Simulation summary

Rb2NiAuF6 (space group P4/mmm) was studied in r2SCAN+U, where its net magnetic moment equals 0.00 μB per formula unit.

Within DFT-r2SCAN, Ca3Zn2Si4 (space group P-62m) is found to have a total spin moment per formula unit of 0.00 μB.

Within DFT-PBE, V3Sb2Se3 (space group P-62m) (remark: another spin order may be lower) is found to have a magnetic moment per formula unit of 3.70 μB.

ScSiBr (space group P-3m1) was studied in DFT-PBE, where its total magnetic moment equals 0.00 μB per formula unit.

Within DFT-r2SCAN, CaCdPI (space group P63mc) is found to have a total magnetic moment of 0.00 μB/formula unit.

Within vdW-DF2, NbSe3 (space group P21/m) is found to have a total magnetic moment of 0.00 μB/formula unit.

SrNb2O5 (space group P4/mmm) was studied in DFT-r2SCAN, where its net magnetic moment equals 0.00 μB per formula unit.

EuSiF6 (space group R-3) was studied in r2SCAN+rVV10 (remark: the magnetic order is undecided), where its total spin moment per formula unit equals 7.00 μB.